Simulation summary

DFT (r2SCAN) predicts that Al2 O8 Si2 Yb1 in P-3c1 has a 450 nm reflectance of 9 %, a 550 nm reflectance of 7 %, a 633 nm reflectance of 7 % and a 650 nm reflectance of 7 %.
DFT (r2SCAN) predicts that As3 Ge1 S2 Y6 in C2/m has an average Bader volume of Y of 15.6 Å3, an average Bader volume of Ge of 33.9 Å3, an average Bader volume of As of 32.9 Å3 and an average Bader volume of S of 29.2 Å3.
r2SCAN+rVV10 predicts that PbZnSn2Cl8 in P-1 has a conduction-band mass along the layers of 2.1 m0, an electron density-of-states effective mass of 3.1 m0, a CB effective density of states at 300 K of 1.4e+20 per cm³, an E_CB2 − E_CB1 of 0.21 eV, an effective hole mass of 1.8 m0 and an in-plane hole effective mass of 1.9 m0.
DFT (r2SCAN) predicts that Pr4Si3S12 in R3c (at 600 K) has a median mean free path of heat-carrying phonons of 2.3 nm, a median group speed of heat-conducting phonon modes of 1.6 km s⁻¹ and a κ-weighted median phonon relaxation time of 1.5 ps.
r2SCAN+rVV10 predicts that Ag2 Te4 Th1 Tl2 in C2/m has a hole effective mass along [010] of 0.55 m0, a hole eff. mass (17° from [10−1]) of 1.8 m0 and a hole eff. mass (20° from [101]) of 3.0 m0.
DFT (r2SCAN) gives Au3 Ge4 La2 Ti1 in P-4m2 a La-5d N(EF) per eV per La atom of 0.62, a La-4f N(EF) per eV per La atom of 0.078, a Ti-3d N(EF) per eV per Ti atom of 1.35, an Au-5d N(EF) per eV per Au atom of 0.089, a Ge-4s N(EF) per eV per Ge atom of 0.027 and a Ge-4p N(EF) per eV per Ge atom of 0.19.
DFT (r2SCAN) gives a Pt₃Pb/6H-SiC (0001) Schottky junction an interfacial energy of -0.08 J/m².
DFT (r2SCAN) predicts that the (101) surface of Sr3Cu2Fe2O5S2 in I4/mmm (ending in half a plane of Sr over O) has a surface energy γ of 1.00 J/m².